formula & space group & system & functional & volume [A^3/atom] \\
\hline
Ta$_2$Ni$_{0.25}$Si$_{0.75}$ & I4/mcm & statistically disordered mixed crystal & DFT-r2SCAN & 15.9 \\
Al$_8$Ta$_6$O$_{27}$F & P1 & - & DFT-r2SCAN & 10.2 \\
GeBiSe3 & R-3 & - & DFT (LDA) & 25.9 \\
Nb$_3$W$_2$ & I4/mmm & - & DFT-HSE06 & 16.9 \\